compound	symmetry	method	remark	result
CaAu2SnSe4	I222	r²SCAN with spin–orbit coupling	-	undoped Seebeck coefficient (900 K) 9 μV/K
gallium(II) telluride	No. 160	HSE06 with spin–orbit coupling	-	undoped Seebeck coefficient (a, 600 K) -453 μV/K; undoped Seebeck coefficient (a, 900 K) -355 μV/K; undoped Seebeck coefficient (c, 600 K) 334 μV/K; undoped Seebeck coefficient (c, 900 K) 240 μV/K
Ba₂BiO₄	No. 1	r²SCAN with spin–orbit coupling	The undoped crystal's own electrons and holes change the coefficient by 10 μV/K or more up to 10¹⁹ per cm³ at 300 K, up to 10²⁰ at 600 K and up to 10²⁰ at 900 K, and the second set's often at heavier doping and lower temperature too. Those values, of which some even have their sign reversed, hang on the gap, and on giving electrons and holes the same relaxation time. r2SCAN usually makes a gap too narrow. HSE06 gives these bands a gap of 0.59 eV	undoped Seebeck coefficient (third, 300 K) -70 μV/K; undoped Seebeck coefficient (third, 600 K) 63 μV/K; undoped Seebeck coefficient (third, 900 K) 125 μV/K
Pt₂CuAl	No. 123	r²SCAN with spin–orbit coupling	The undoped crystal's own electrons and holes change the coefficient by 10 μV/K or more up to 10²¹ per cm³ at 300 K, up to 10²¹ at 600 K and up to 10²¹ at 900 K, and the second set's often at heavier doping and lower temperature too. Those values hang on the overlap, and on giving electrons and holes the same relaxation time	undoped Seebeck coefficient (300 K) 6 μV/K; undoped Seebeck coefficient (600 K) 10 μV/K; undoped Seebeck coefficient (900 K) 13 μV/K
half-Heusler YPdSb	-	r²SCAN with spin–orbit coupling	The undoped crystal's own electrons and holes change the coefficient by 10 μV/K or more up to 10¹⁸ per cm³ at 300 K, up to 10¹⁹ at 600 K and up to 10²⁰ at 900 K, and the second set's often at heavier doping and lower temperature too. Those values hang on the gap, and on giving electrons and holes the same relaxation time. HSE06 gives these bands a gap of 0.34 eV	undoped Seebeck coefficient (300 K) 122 μV/K; undoped Seebeck coefficient (600 K) 43 μV/K; undoped Seebeck coefficient (900 K) 20 μV/K
BiS2	P21	r²SCAN with spin–orbit coupling	The undoped crystal's own electrons and holes change the coefficient by 10 μV/K or more up to 10¹⁸ per cm³ at 600 K and up to 10¹⁹ at 900 K, and the second set's often at heavier doping and lower temperature too. Those values, of which some even have their sign reversed, hang on the gap, and on giving electrons and holes the same relaxation time. r2SCAN usually makes a gap too narrow. HSE06 gives these bands a gap of 0.96 eV	undoped Seebeck coefficient (600 K) -159 μV/K; undoped Seebeck coefficient (900 K) -159 μV/K
AgAlTeSe	Cc	r²SCAN with spin–orbit coupling	-	undoped Seebeck coefficient (best conducting, 900 K) -683 μV/K; undoped Seebeck coefficient (second, 900 K) -722 μV/K; undoped Seebeck coefficient (third, 900 K) -748 μV/K
TlTmSe₂	No. 166	HSE06	-	undoped Seebeck coefficient (a, 900 K) 183 μV/K; undoped Seebeck coefficient (c, 900 K) 516 μV/K
Cu2CdSiS4	Pmn21	r²SCAN with spin–orbit coupling	-	undoped Seebeck coefficient (900 K) -611 μV/K
Pb₃SnTe₄	No. 123	HSE06 with spin–orbit coupling	-	undoped Seebeck coefficient (300 K) -40 μV/K; undoped Seebeck coefficient (600 K) -32 μV/K; undoped Seebeck coefficient (900 K) -21 μV/K
HgBeTe₂	No. 8	HSE06 with spin–orbit coupling	-	undoped Seebeck coefficient (900 K) -119 μV/K
chalcopyrite copper gallium telluride	-	HSE06 with spin–orbit coupling	-	undoped Seebeck coefficient (600 K) -314 μV/K; undoped Seebeck coefficient (900 K) -164 μV/K
Cu₂HgSnTe₃Se	No. 8	r²SCAN with spin–orbit coupling	The undoped crystal's own electrons and holes change the coefficient by 10 μV/K or more up to 10²⁰ per cm³ at 300 K, up to 10²⁰ at 600 K and up to 10²⁰ at 900 K, and the second set's often at heavier doping and lower temperature too. Those values, of which some even have their sign reversed, hang on the overlap, and on giving electrons and holes the same relaxation time. r2SCAN can close a real gap. HSE06 gives these bands a gap of 0.15 eV	undoped Seebeck coefficient (third, 300 K) 12 μV/K; undoped Seebeck coefficient (third, 600 K) -1 μV/K; undoped Seebeck coefficient (third, 900 K) -10 μV/K
Sr₂Pb	No. 62	r²SCAN with spin–orbit coupling	The undoped crystal's own electrons and holes change the coefficient by 10 μV/K or more up to 10¹⁹ per cm³ at 600 K and up to 10²⁰ at 900 K, and the second set's often at heavier doping and lower temperature too. Those values, of which some even have their sign reversed, hang on the gap, and on giving electrons and holes the same relaxation time. r2SCAN usually makes a gap too narrow. HSE06 gives these bands a gap of 0.12 eV	undoped Seebeck coefficient (600 K) -188 μV/K; undoped Seebeck coefficient (900 K) -193 μV/K
sodium arsenide	No. 194	HSE06 with spin–orbit coupling	-	undoped Seebeck coefficient (600 K) -483 μV/K; undoped Seebeck coefficient (900 K) -316 μV/K
chalcopyrite GaAlAs2	I-42d	HSE06 with spin–orbit coupling	-	undoped Seebeck coefficient (a, 900 K) -263 μV/K; undoped Seebeck coefficient (c, 900 K) -245 μV/K
BaLaCuSe₂S	No. 63	r²SCAN with spin–orbit coupling	-	undoped Seebeck coefficient (900 K) -492 μV/K
ZnInAsSe	No. 160	HSE06 with spin–orbit coupling	-	undoped Seebeck coefficient (a, 600 K) -370 μV/K; undoped Seebeck coefficient (a, 900 K) -264 μV/K; undoped Seebeck coefficient (c, 600 K) -772 μV/K; undoped Seebeck coefficient (c, 900 K) -539 μV/K
BaIn₂	No. 74	r²SCAN with spin–orbit coupling	The undoped crystal's own electrons and holes change the coefficient by 10 μV/K or more up to 10²¹ per cm³ at 300 K, up to 10²¹ at 600 K and up to 10²¹ at 900 K, and the second set's often at heavier doping and lower temperature too. Those values hang on the overlap, and on giving electrons and holes the same relaxation time. r2SCAN can close a real gap. HSE06 gives these bands no gap	undoped Seebeck coefficient (300 K) 1 μV/K; undoped Seebeck coefficient (600 K) 2 μV/K; undoped Seebeck coefficient (900 K) 3 μV/K
MgCd7O8	P3m1	r²SCAN with spin–orbit coupling	The undoped crystal's own electrons and holes change the coefficient by 10 μV/K or more up to 10¹⁹ per cm³ at 600 K and up to 10²⁰ at 900 K, and the second set's often at heavier doping and lower temperature too. Those values, of which some even have their sign reversed, hang on the gap, and on giving electrons and holes the same relaxation time. r2SCAN usually makes a gap too narrow. HSE06 gives these bands a gap of 1.45 eV	undoped Seebeck coefficient (300 K) -715 μV/K; undoped Seebeck coefficient (600 K) -349 μV/K; undoped Seebeck coefficient (900 K) -236 μV/K
Ag₆SiO₄(SO₄)	No. 141	r²SCAN with spin–orbit coupling	The undoped crystal's own electrons and holes change the coefficient by 10 μV/K or more up to 10¹⁹ per cm³ at 300 K, up to 10²⁰ at 600 K and up to 10²⁰ at 900 K, and the second set's often at heavier doping and lower temperature too. Those values, of which some even have their sign reversed, hang on the gap, and on giving electrons and holes the same relaxation time. r2SCAN usually makes a gap too narrow. HSE06 gives these bands a gap of 0.90 eV	undoped Seebeck coefficient (300 K) -84 μV/K; undoped Seebeck coefficient (600 K) -75 μV/K; undoped Seebeck coefficient (900 K) -92 μV/K
MgCd4O5	I4/m	HSE06 with spin–orbit coupling	-	undoped Seebeck coefficient (a, 900 K) -648 μV/K; undoped Seebeck coefficient (c, 900 K) -292 μV/K
cobalt arsenic sulfide	No. 198	HSE06 with spin–orbit coupling	-	undoped Seebeck coefficient (900 K) 656 μV/K
CaZnSn	No. 186	r²SCAN with spin–orbit coupling	The undoped crystal's own electrons and holes change the coefficient by 10 μV/K or more up to 10²⁰ per cm³ at 300 K, up to 10²⁰ at 600 K and up to 10²⁰ at 900 K, and the second set's often at heavier doping and lower temperature too. Those values, of which some even have their sign reversed, hang on the overlap, and on giving electrons and holes the same relaxation time. r2SCAN can close a real gap	undoped Seebeck coefficient (a, 300 K) -23 μV/K; undoped Seebeck coefficient (a, 600 K) -42 μV/K; undoped Seebeck coefficient (a, 900 K) -53 μV/K; undoped Seebeck coefficient (c, 300 K) 8 μV/K; undoped Seebeck coefficient (c, 600 K) 17 μV/K; undoped Seebeck coefficient (c, 900 K) 26 μV/K